First-principles data

When the (110) surface of Ba2ZnN2 (I4/mmm) is calculated with r²SCAN+rVV10, the surface energy is 0.55 J/m2.

We ran r²SCAN+rVV10 on the (11-23) surface plane of rhombohedral In3S (R-3m) and found that its surface energy is 0.48 J/m2.

We ran r²SCAN on the (11-3) surface plane of monoclinic CrFeY2O6 (P21/c) and found that its surface energy is 1.47 J/m2.

When the (110) surface plane of monoclinic AlTi8Sb2 (C2/m) (11.8 Å slab) is calculated with MS-PBEl (remark: doubtful: it includes the strain energy of another functional's geometry), the surface energy is 1.85 J/m2.